trigonal Au2ZnGa2 [P-3m1]
functional: r²SCAN
unit cell volume: 89.41 Å³
number of atoms in the cell: 5